{"compound": "Cs2UI5Br", "space_group": "Cm", "method": "HSE06 hybrid DFT", "magnitude of the largest U magnetic moment within atomic spheres [μB]": 1.95}
{"compound": "AgCuCl4", "space_group": "C2/c", "method": "HSE06 hybrid DFT", "magnitude of the largest Cu magnetic moment within atomic spheres [μB]": 0.65, "magnitude of the largest Ag magnetic moment within atomic spheres [μB]": 0.39, "magnitude of the largest Cl magnetic moment within atomic spheres [μB]": 0.20}
{"compound": "Sr2Ir(OH)8", "space_group": "P2_1/c", "method": "HSE06 hybrid DFT", "magnitude of the largest Ir magnetic moment within atomic spheres [μB]": 0.54}
{"compound": "Fe2(C2O4)(HPO4)2·4H2O", "space_group": "P2_1/c", "method": "HSE06 hybrid DFT", "magnitude of the largest Fe magnetic moment within atomic spheres [μB]": 4.05}
{"compound": "UOCl2", "space_group": "Pbam", "method": "HSE06 hybrid DFT", "magnitude of the largest U magnetic moment within atomic spheres [μB]": 1.69}
{"compound": "NiF3", "space_group": "P2/m", "method": "HSE06 hybrid DFT", "magnitude of the largest Ni magnetic moment within atomic spheres [μB]": 1.76}
{"compound": "CsRb2CrO4", "space_group": "I-42m", "method": "HSE06 hybrid DFT", "magnitude of the largest Cr magnetic moment within atomic spheres [μB]": 0.78}
{"compound": "Na2Mn(SO4)2", "space_group": "C2/c", "method": "HSE06 hybrid DFT", "magnitude of the largest Mn magnetic moment within atomic spheres [μB]": 4.29}